compound; symmetry; theory; result
Br7Sb3Se; P3m1; r2SCAN+rVV10; "electrons per atom (filled shells, Sb 5s) 2.0; band centre from the valence band top (filled shells, Sb 5s) -7.75 eV; electrons per atom (filled shells, Sb 5p) 2.2; electrons per atom (filled shells, Se 4p) 4.4; band centre from the valence band top (filled shells, Se 4p) -2.24 eV; electrons per atom (filled shells, Br 4p) 5.3"
Sc-Mg-In compound ScMg5In2; Amm2; r2SCAN; "electrons per atom (filled shells, Sc 3d) 2.1; band centre from the Fermi level (filled shells, Sc 3d) -1.31 eV; electrons per atom (filled shells, In 5s) 1.6; band centre from the Fermi level (filled shells, In 5s) -5.82 eV; electrons per atom (filled shells, In 5p) 3.5; band centre from the Fermi level (filled shells, In 5p) -2.44 eV"
Ba-Ga-Sn compound Ba2Ga5Sn3; P-4m2; r2SCAN; "electrons per atom (filled shells, Ba 5p) 5.9; band centre from the Fermi level (filled shells, Ba 5p) -14.34 eV; electrons per atom (filled shells, Ga 4s) 1.3; band centre from the Fermi level (filled shells, Ga 4s) -6.15 eV; electrons per atom (filled shells, Ga 4p) 2.2; band centre from the Fermi level (filled shells, Ga 4p) -3.23 eV"
lanthanum ruthenium iridium germanide La2RuIr3Ge4; P-4m2; r2SCAN; "electrons per atom (filled shells, La 5d) 2.1; band centre from the Fermi level (filled shells, La 5d) -2.90 eV; electrons per atom (filled shells, La 4f) 0.2; band centre from the Fermi level (filled shells, La 4f) -1.90 eV; electrons per atom (filled shells, Ru 4d) 7.5; band centre from the Fermi level (filled shells, Ru 4d) -2.17 eV"
Li-Au-Cd compound Li2AuCd2; C2/m; r2SCAN; "electrons per atom (filled shells, Au 5d) 9.8; band centre from the Fermi level (filled shells, Au 5d) -4.66 eV; electrons per atom (filled shells, Cd 4d) 10; band centre from the Fermi level (filled shells, Cd 4d) -9.14 eV"
AuClF3P; Pnma; r2SCAN+rVV10; "electrons per atom (filled shells, F 2p) 5.1; band centre from the valence band top (filled shells, F 2p) -6.88 eV"
C10H6Cl6HgN2; P-4b2; r2SCAN+rVV10; "electrons per atom (filled shells, Hg 5d) 10; band centre from the valence band top (filled shells, Hg 5d) -4.91 eV; electrons per atom (filled shells, C 2p) 2.7; band centre from the valence band top (filled shells, C 2p) -5.36 eV; electrons per atom (filled shells, N 2p) 3.5; band centre from the valence band top (filled shells, N 2p) -4.49 eV"
scandium telluride ScTe; P6_3/mmc; r2SCAN; "electrons per atom (filled shells, Sc 3d) 2.0; band centre from the Fermi level (filled shells, Sc 3d) -2.70 eV; electrons per atom (filled shells, Te 5s) 1.7; band centre from the Fermi level (filled shells, Te 5s) -12.88 eV; electrons per atom (filled shells, Te 5p) 4.7; band centre from the Fermi level (filled shells, Te 5p) -4.56 eV"
scandium indium oxide ScInO3; Pnma; r2SCAN; "electrons per atom (filled shells, Sc 3d) 1.2; band centre from the valence band top (filled shells, Sc 3d) -2.37 eV; electrons per atom (filled shells, In 5s) 0.5; band centre from the valence band top (filled shells, In 5s) -4.89 eV; electrons per atom (filled shells, In 5p) 0.7; band centre from the valence band top (filled shells, In 5p) -3.06 eV"
C5H3NO3S; Pna2_1; r2SCAN+rVV10; "electrons per atom (filled shells, C 2p) 2.6; band centre from the valence band top (filled shells, C 2p) -4.77 eV; electrons per atom (filled shells, H 1s) 0.7; band centre from the valence band top (filled shells, H 1s) -6.04 eV; electrons per atom (filled shells, O 2p) 4.4; band centre from the valence band top (filled shells, O 2p) -3.39 eV"
vanadium manganese arsenide VMnAs2; Pnnm; r2SCAN; "electrons per atom (filled shells, V 3d) 3.9; band centre from the Fermi level (filled shells, V 3d) -1.91 eV; electrons per atom (filled shells, Mn 3d) 5.5; band centre from the Fermi level (filled shells, Mn 3d) -3.37 eV; electrons per atom (filled shells, As 4s) 1.7; band centre from the Fermi level (filled shells, As 4s) -11.46 eV"
vanadium iron silicide V2Fe3Si; P6_3/mmc; r2SCAN; "electrons per atom (filled shells, V 3d) 3.9; band centre from the Fermi level (filled shells, V 3d) -1.91 eV; electrons per atom (filled shells, Fe 3d) 6.8; band centre from the Fermi level (filled shells, Fe 3d) -2.79 eV; electrons per atom (filled shells, Si 3p) 3.3; band centre from the Fermi level (filled shells, Si 3p) -4.38 eV"
yttrium iridium platinum silicide Y2IrPt3Si4; P-4m2; r2SCAN; "electrons per atom (filled shells, Si 3p) 2.9; band centre from the Fermi level (filled shells, Si 3p) -4.54 eV"
GeNi6Sb; Pmm2; r2SCAN; "electrons per atom (filled shells, Sb 5s) 1.5; band centre from the Fermi level (filled shells, Sb 5s) -11.37 eV; electrons per atom (filled shells, Sb 5p) 3.6; band centre from the Fermi level (filled shells, Sb 5p) -5.49 eV"